| Crystal | Symmetry | Case | Functional | Result |
|---|---|---|---|---|
| LaCoH6 | R-3m | (0001) in-plane biaxial strain of -1.5%, no out-of-plane cell relaxation | DFT (PBEsol) | softest optical mode frequency at q = 0 (negative if unstable) 114.7 cm⁻¹; direction-averaged optical dielectric constant 8.705; long-wavelength index of refraction (isotropic average) 2.950; refractive index difference n_e − n_o 0.037 |
| Ga2SiSe | I-42d | -0.5% biaxial strain in the (100) plane | r2SCAN+D3(BJ) | direction-averaged optical dielectric constant 11.02; long-wavelength index of refraction (isotropic average) 3.320 |
| Tl2MnSnCl6 | R-3 | - | r2SCAN+U+rVV10 | E_hull 42 meV atom⁻¹; calculated density 4.73 g cm⁻³; ΔE_f with SOC -1.241 eV per atom |
| Ni8PtP2 | Cm | - | r2SCAN meta-GGA | average volume per atom 11.3 Å^3/atom |
| Cu3Au | P6_3/mmc | - | r2SCAN meta-GGA | V_zz(Cu) 0.81 ×10²¹ V/m²; Cu quadrupolar asymmetry parameter η_Q 0.43; magnitude of the Cu quadrupole coupling constant 4.29 MHz; highest-frequency Cu NQR line 2.21 MHz |
| Zr2Pt2Au | P4/mbm | - | r2SCAN meta-GGA | Zr-4d N(E_F) per eV per Zr atom 0.93; Pt-5d N(E_F) per eV per Pt atom 0.18; Au-5d N(E_F) per eV per Au atom 0.14 |
| trigonal TiSe2(0001)/monoclinic Cu2GeS3(010) stack, fit 2 | - | - | r2SCAN+rVV10 | minimum interfacial distance 2.88 Å; interface dipole barrier 0.536 eV |
| double perovskite Sr2TmSbO6 | - | 300 K | r2SCAN meta-GGA | 50% quantile of the κ_L-weighted phonon frequency distribution for a 100 nm grain size 73 cm⁻¹; 90% quantile of the κ_L-weighted phonon frequency distribution for a 100 nm grain size 214 cm⁻¹ |
| (1 0 0)-oriented Co2AlSi surface | Fm-3m | terminated by half a plane of AlSi, with 2 Co beneath | r2SCAN meta-GGA | average surface stress (f_xx + f_yy)/2 (positive in tension) 2.9 N/m |
| Er2Ni2Ga | Immm | - | r2SCAN meta-GGA | elastic modulus c11 178 GPa; elastic modulus c12 77.0 GPa; elastic modulus c13 83.1 GPa; elastic modulus c22 174 GPa; elastic modulus c23 64.6 GPa; elastic modulus c33 149 GPa |
| AcI2Cl | Cmcm | - | r2SCAN+rVV10 | m*_e (∥ layers) 1.1 m0; conduction-band density-of-states effective mass 1.1 m0; effective density of states in the conduction band at 300 K 2.9e+19 cm^-3; energy separation between the two lowest conduction bands 0.16 eV; m_h 2.1 m0; in-plane effective mass of holes 2.1 m0 |
| Ca2Pd4SnGeSi2 | P4mm | 2 + 2 superlattice | HSE06 hybrid DFT | electronic density of states near the Fermi level (within about 0.4 eV) 0.393 states/eV per atom |
| CsRb2Ag3Sb2 | R-3m | - | r2SCAN+rVV10 | electron band mass 0.33 m0 |
| LiP5 | Pna2_1 | p-type conduction | r2SCAN with spin–orbit coupling | Seebeck coefficient at 600 K and a carrier concentration of 1e+18 cm⁻³ 651 μV/K; Seebeck coefficient at 600 K and a carrier concentration of 1e+19 cm⁻³ 453 μV/K; Seebeck coefficient at 600 K and a carrier concentration of 1e+20 cm⁻³ 259 μV/K; Seebeck coefficient at 600 K and a carrier concentration of 1e+21 cm⁻³ 96 μV/K |
| BaAl2Te4 | P4/nbm | n-type conduction | r2SCAN with spin–orbit coupling | (PF/τ)_max (300 K) 3.0 ×10¹⁰ W/(m K² s); (PF/τ)_max (600 K) 9.5 ×10¹⁰ W/(m K² s); (PF/τ)_max (900 K) 17 ×10¹⁰ W/(m K² s) |
| (1 0 1)-oriented NpPd2Si2 surface | I4/mmm | Np-terminated, with Pd beneath | r2SCAN meta-GGA | electron work function 2.37 eV |